Simulation summary

Compound & Space group & Method & Result \\
\hline
Cs2PbZn2S4 & C2/m & r2SCAN-L & cell volume V 499.0 Å³; number of atoms in the cell 18; volume per atom 27.72 Å³ \\
Ca5In2Ge & I4/mcm & r²SCAN & cell volume (32 atoms) 992.6 Å³ \\